Calculated properties

LDA gives MnSe2Zn (R-3m, rhombohedral) (remark: not the ground state) a cell volume (hexagonal axes) of 217.8 Å³, a number of atoms in the cell of 12 and a volume per atom of 18.15 Å³.